Computed values

formula, symmetry, method, result
SrCa2Pd6PtB2, #166, r²SCAN, interband ε2 at 3 eV 8.4; interband ε2 at 5 eV 5.6
Zr6GeAs3P2, #12, r²SCAN, interband ε2 at 3 eV 12; interband ε2 at 5 eV 11
SrNiZn3, #63, r²SCAN, interband ε2 at 0.5 eV 64; interband ε2 at 0.75 eV 54; interband ε2 at 1 eV 37; interband ε2 at 1.25 eV 29; interband ε2 at 1.5 eV 20; interband ε2 at 2 eV 16
Sr2Al2Si3, C2/m, r²SCAN, interband ε2 at 0.5 eV 14; interband ε2 at 0.75 eV 7.6; interband ε2 at 1 eV 6.2; interband ε2 at 1.25 eV 6.7; interband ε2 at 1.5 eV 8.8; interband ε2 at 2 eV 13